r2SCAN run on CaNaO9P3 (P-1, #2) finished: magnitude of CQ(Ca) = 2.17 MHz, frequency of the uppermost Ca NQR line = 0.457 MHz